DFT results

LDA gives CdZn4Se2Te3 [C2/m, monoclinic] (at 1.5 GPa) a DOS near EF (about ±0.2 eV) of 0.287 states/eV per atom.
r2SCAN gives the (10-10) surface of Ni5Si [P-62m] (7.3 Å film) a DOS near EF (about ±0.2 eV) of 1.720 states/eV per atom.
r2SCAN gives the (100) surface of Pd4AuIn [C2/m, monoclinic] (12.6 Å film) a DOS near EF (about ±0.2 eV) of 0.454 states/eV per atom.
LDA gives La2PtCu [Amm2, orthorhombic] (-1.2% biaxial strain in the (100) plane) a DOS near EF (about ±0.2 eV) of 0.937 states/eV per atom and an average Fermi velocity of 3.657 10⁵ m/s.
SCAN+rVV10 predicts that TaPd2 [Immm, orthorhombic] has a DOS near EF (about ±0.2 eV) of 0.551 states/eV per atom and an average Fermi velocity of 5.554 10⁵ m/s.
PBEsol gives MoP2 [Cmc21, orthorhombic] (+1.5% uniaxial strain along [100], other dimensions held) a DOS near EF (about ±0.2 eV) of 0.175 states/eV per atom, an E_strained − E_unstrained of 3.173 meV per atom and an axial stress under uniaxial loading (tensile positive) of 4.671 GPa.
r2SCAN predicts that NbIrCo2 [Amm2] has a DOS near EF (about ±0.2 eV) of 0.749 states/eV per atom.
PBEsol predicts that AuSnBi [F-43m] (remark: doubtful) has a DOS near EF (about ±0.2 eV) of 0.378 states/eV per atom.
OFR2 predicts that TaNbWRu [P4mm] has a DOS near EF (about ±0.2 eV) of 0.440 states/eV per atom and an average Fermi velocity of 3.785 10⁵ m/s.
HISS gives ZrWTi2Si4 [Pm, monoclinic] a DOS near EF (about ±0.2 eV) of 0.354 states/eV per atom.
HSE03 predicts that the (110) surface of Sc3BiTe2 [I4/mmm, tetragonal] (11.7 Å film) has a DOS near EF (about ±0.2 eV) of 0.555 states/eV per atom.
PBEsol predicts that CaCd2GeSi [I4mm, tetragonal] (on the lattice of CaAg2GeSi) has a DOS near EF (about ±0.2 eV) of 0.393 states/eV per atom, a direction-averaged Drude plasma frequency of 4.743 eV, an ωp (basal plane) of 4.563 eV, an intraband plasma frequency ωp (E ∥ c) of 5.083 eV, a direction-averaged ρλ of 14.88 10⁻¹⁶ Ω m² and an in-plane ρ0 × λ (⊥ c) of 17.98 10⁻¹⁶ Ω m².
r2SCAN predicts that Mg2ZrNi4Ge [P4/mmm, tetragonal] has a DOS near EF (about ±0.2 eV) of 0.569 states/eV per atom.
PBEsol gives Ti2GaN [R-3m, rhombohedral] a DOS near EF (about ±0.2 eV) of 0.419 states/eV per atom, an average Fermi velocity of 3.350 10⁵ m/s, a Voigt–Reuss–Hill shear modulus of 103.3 GPa, an aggregate Young's modulus Y (VRH) of 257.2 GPa, a c11 of 323.8 GPa and a c12 of 81.31 GPa.
WC gives Ag3Cd [Pm-3m, cubic] (on the lattice of Ag3In) a DOS near EF (about ±0.2 eV) of 0.279 states/eV per atom and an average Fermi velocity of 12.52 10⁵ m/s.
rSCAN predicts that Ta3Cr [P4/mmm, tetragonal] (on the lattice of Ta3W) (remark: doubtful: the cells may be in different spin or electronic states, so their differences needn't come from the stated change) has a DOS near EF (about ±0.2 eV) of 1.089 states/eV per atom and an average Fermi velocity of 4.215 10⁵ m/s.
r2SCAN gives the (11-20) surface of Ti2Ru4PtAl3 [R3m, rhombohedral] (8.5 Å film) a DOS near EF (about ±0.2 eV) of 0.561 states/eV per atom.
PBEsol predicts that Mn6NO [R-3, rhombohedral] (remark: not the ground state; doubtful) has a DOS near EF (about ±0.2 eV) of 1.451 states/eV per atom, a Voigt–Reuss–Hill shear modulus of 104.8 GPa, an aggregate Young's modulus Y (VRH) of 281.3 GPa, a c11 of 475.2 GPa, a c12 of 200.5 GPa and a c13 of 231.4 GPa.
LDA gives ZrTiSi [P-62m, hexagonal] a DOS near EF (about ±0.2 eV) of 0.697 states/eV per atom.
LDA gives Nb2Al [I4/mmm, tetragonal] a DOS near EF (about ±0.2 eV) of 1.064 states/eV per atom and an average Fermi velocity of 2.787 10⁵ m/s.
OFR2 predicts that V2Ga [I4/mmm, tetragonal] has a DOS near EF (about ±0.2 eV) of 0.904 states/eV per atom and an average Fermi velocity of 2.698 10⁵ m/s.
rev-vdW-DF2 predicts that MoSn2S4Se2 [C2/m, monoclinic] (+1% biaxial strain in the (001) plane) has a DOS near EF (about ±0.2 eV) of 0.480 states/eV per atom, a spin polarisation near the Fermi level of 29.17 %, a largest single-site spin moment (m_max) of 0.611 Bohr magnetons, an E_strained − E_unstrained of 1.650 meV per atom and an avg. in-plane stress (+ = tension) of 1.157 GPa.
r2SCAN gives V2FeCo3 [C2] (+4.5% biaxial strain in the (001) plane) (remark: doubtful) a DOS near EF (about ±0.2 eV) of 1.015 states/eV per atom, a spin polarisation near the Fermi level of -39.61 % and a largest single-site spin moment (m_max) of 2.629 Bohr magnetons.
PBEsol predicts that UV2 [Fd-3m, cubic] (+4.5% uniaxial strain along [001], other dimensions held) has a DOS near EF (about ±0.2 eV) of 2.054 states/eV per atom, an E_strained − E_unstrained of 22.20 meV per atom and an axial stress under uniaxial loading (tensile positive) of 9.642 GPa.